DFT results

Ni$_{5}$PtFe$_{2}$ (P4/mmm) / AM05 / unit cell volume: 89.97 Å³ / number of atoms in the cell: 8
Pt$_{3}$Nb$_{2}$ (Immm) / LDA / volume of the unit cell (Z = 2): 154.9 Å³
PbGe$_{2}$H$_{6}$ (C2/m) / r²SCAN / volume of the conventional unit cell: 232.3 Å³ / number of formula units Z: 2 / volume per atom: 12.91 Å³
GaMgAgSe$_{3}$ (C222$_{1}$) / HSE / unit cell volume: 612.0 Å³ / number of formula units Z: 4 / volume per atom: 25.50 Å³
BaCaTi2O6 (Pmm2) / r²SCAN / conventional cell volume: 122.8 Å³ / number of formula units Z: 1 / volume per atom: 12.28 Å³
HgRbSb (P6$_{3}$/mmc) / r²SCAN+rVV10 / cell volume V: 216.4 Å³ / number of atoms in the cell: 6
In$_{5}$PtLa$_{3}$ (P-62m) / r²SCAN / unit cell volume (Z = 1): 242.4 Å³
IrMn$_{3}$Hf$_{4}$ (Pmmm) / HISS / conventional cell volume: 130.0 Å³ / number of atoms in the cell: 8
strontium orthovanadate (R-3) / r²SCAN / volume of the conventional unit cell (hexagonal axes): 549.9 Å³ / number of atoms in the cell: 39 / volume per atom: 14.10 Å³
In3AlN4 (C2/m) / r²SCAN / unit cell volume: 372.3 Å³ / number of atoms in the cell: 32
Zr4PdPt3Ge4 (Pm) / GGA-PBEsol / unit-cell volume: 201.3 Å³ / number of atoms in the cell: 12
Pt$_{2}$CaGe$_{3}$ (C2/m) / r²SCAN / cell volume V: 672.5 Å³ / number of formula units Z: 6
KIn3Se3 (Pnnm) / r²SCAN+rVV10 / volume of the unit cell: 783.7 Å³ / number of formula units Z: 4
Na$_{3}$OF (Pnma) / r²SCAN / cell volume (Z = 4): 289.8 Å³
MoNbS$_{2}$Se$_{2}$ (R3m) / PBE+D3(BJ) / volume of the unit cell (hexagonal axes, Z = 3): 340.9 Å³ / volume per atom: 18.94 Å³
Eu$_{3}$BN$_{2}$Cl$_{3}$ (C2) / r²SCAN / unit cell volume: 408.1 Å³ / number of atoms in the cell: 18
CuMg$_{14}$Y (P-6m2) / r²SCAN / cell volume: 359.7 Å³ / number of atoms in the cell: 16 / volume per atom: 22.48 Å³
Pd$_{3}$Ti$_{3}$SiP$_{2}$ (P-62m) / r²SCAN / unit-cell volume (Z = 1): 129.7 Å³
ordered Sn$_{0.5}$Ge$_{0.5}$O$_{2}$ (I4$_{1}$/a) / GGA-PBEsol / cell volume: 249.4 Å³ / number of atoms in the cell: 24
Mg2Hg2Se3S (Pm) / PET-OMAD-S (machine-learned potential) / unit cell volume: 212.0 Å³ / number of atoms in the cell: 8
RaAs$_{2}$O$_{6}$ (P-31m) / GGA-PBEsol / unit cell volume: 126.8 Å³ / number of formula units Z: 1 / volume per atom: 14.08 Å³
AlMoTaTi (P4mm) / r²SCAN / volume of the conventional unit cell (Z = 1): 65.49 Å³ / volume per atom: 16.37 Å³
NiNb2O6 (Pbcn) / LDA / cell volume: 379.8 Å³ / number of atoms in the cell: 36
PbSr$_{3}$Te$_{4}$ (P4/mmm) / r²SCAN / cell volume (Z = 1): 296.4 Å³